DFT results

Compound	Space group	System	Method	Coefficient of the T-linear term in the electronic heat capacity [mJ/(mol K²)]	expt.
Zn6Nb2Sc	P6/mmm, no. 191	-	PBEsol+DMFT	17.118	-
W2Mo2CrN5	P3m1	-0.75% uniaxial strain along [0001]	PBEsol+DMFT	33.03	-
Sc3Rh2Pt	P4/mmm	-3% biaxial strain in the (001) plane	PBEsol+DMFT	4.812	-
Ti3Co2Ga3	P-62m	-	PBEsol+DMFT	11.352	-
TaNi	P4/nmm, no. 129	-	PBEsol+DMFT	2.862	-
Ga2Ti6As	P-62m, no. 189	-	PBEsol+DMFT	22.914	-
CoB	I41/amd	-	PBEsol+DMFT	4.258	CoB (Pnma): Sommerfeld coefficient = 0.66 mJ/(mol K²)
TaMoCo5Ni	P4/mmm	-	PBEsol+DMFT	32.536	-
Sn2CoCu4Ag	Pmm2, no. 25	under biaxial strain of -2% in the (010) plane	PBEsol+DMFT	24.120	-
Ga5CrTi6(001) slab	Immm, no. 71	12.0 Å thick film	PBEsol+DMFT	37.60	-
VSrBaO4	Cmcm, no. 63	-	PBEsol+DMFT	37.212	-
NiCo3Si8	Pm-3m, no. 221	-	PBEsol+DMFT	13.66	-